Crystal  Space group  Method  Remark  Largest local moment [Bohr magnetons]  net magnetization [T]  Ferromagnetic stabilization energy relative to the lowest competing magnetic order [meV per magnetic atom]
Cu9Mg8Fe3Sb4O27  Cm  r2SCAN+U  the magnetic order is undecided  4.01  0.10  -207